Computed values

| Compound | Symmetry | Functional | Result |
|---|---|---|---|
| Ag3AsSe4 | No. 31 | r2SCAN+rVV10 | dNN(As–Se) 2.35 Å; dNN(Ag–Se) 2.59 Å |
| Cs5Au2 | No. 15 | r²SCAN | dNN(Cs–Au) 3.69 Å |
| Sc2PdGa | No. 51 | r²SCAN | dNN(Sc–Pd) 2.73 Å; dNN(Sc–Ga) 2.85 Å |
| Sr3ScZr2As6 | No. 12 | r2SCAN+rVV10 | dNN(Zr–As) 2.76 Å; dNN(Sc–As) 2.78 Å; dNN(Sr–As) 3.08 Å |
| Ba4Nd2Cu2O9 | P-4n2 | r2SCAN+U | dNN(Cu–O) 1.94 Å; dNN(Nd–O) 2.30 Å; dNN(Ba–O) 2.62 Å |
| Pt3Sb2 | No. 72 | r²SCAN | dNN(Pt–Sb) 2.59 Å |
| LaHfSn3 | No. 194 | r²SCAN | dNN(Hf–Sn) 2.87 Å; dNN(La–Sn) 3.54 Å |
| AgNb14O36 | No. 71 | r²SCAN | dNN(Nb–O) 1.76 Å; dNN(Ag–O) 2.40 Å |
| C22H18O8Zn | No. 5 | r2SCAN+rVV10 | dNN(H–O) 0.98 Å; dNN(H–C) 1.08 Å; dNN(C–O) 1.25 Å; nearest-neighbour C–C distance 1.37 Å; dNN(Zn–O) 1.98 Å |
| Hf4SnS8 | R-3m | r²SCAN | dNN(Hf–S) 2.54 Å; dNN(Sn–S) 2.84 Å |
| GdAl2 | Fd-3m | r²SCAN | nearest-neighbour Al–Al distance 2.79 Å; dNN(Gd–Al) 3.27 Å |
| La2GaSe | No. 63 | r2SCAN+rVV10 | nearest-neighbour Ga–Ga distance 2.69 Å; dNN(La–Se) 3.01 Å |